Crystal  Symmetry  Theory  Result
Co2Si2TiV  P2_1/m, monoclinic  GGA-PBE  unit cell volume 150.3 Å³; number of formula units Z 2
Pt5InGa  P4/mmm  r²SCAN  unit cell volume 114.7 Å³; number of formula units Z 1; volume per atom 16.39 Å³
stannite-type copper zinc germanium selenide  -  PET-MAD-S 1.6 (machine-learned potential)  conventional cell volume 349.5 Å³; number of atoms in the cell 16; volume per atom 21.84 Å³
F10Hf2O2Sr2  C2/m, monoclinic  r²SCAN+rVV10  unit cell volume 417.9 Å³; number of atoms in the cell 32; volume per atom 13.06 Å³
LaTe2Tl  R-3m, rhombohedral  r²SCAN+rVV10  unit cell volume (hexagonal axes) 448.1 Å³; number of formula units Z 3
Pb2ScNbO6  Pmm2  GGA-PBE  volume of the unit cell 144.4 Å³; number of formula units Z 1; volume per atom 14.44 Å³
Na2CuFeO4  P21/m  r²SCAN+U  unit-cell volume 165.1 Å³; number of formula units Z 2
CoMnCTe  Pmn21  GGA-PBEsol  unit cell volume (Z = 2) 108.7 Å³; volume per atom 13.59 Å³
AlPtSi  Pnma, orthorhombic  GGA-PBE  unit cell volume 199.7 Å³; number of formula units Z 4; volume per atom 16.64 Å³
MgCuW2O8  P2  GGA-PBEsol  unit cell volume (12 atoms) 129.9 Å³
Ag2CuSn  P3m1, trigonal  LDA  volume of the unit cell 68.21 Å³; number of atoms in the cell 4
Li4Na5S12Ta3  Pmn2_1, orthorhombic  r²SCAN  unit-cell volume (48 atoms) 1189 Å³